In3AlAs4 [R-3m] by DFT-PBEsol => calculated band gap 0.00 eV
orthorhombic PtCd₃ [Pmmm] by DFT-PBEsol => calculated band gap 0.00 eV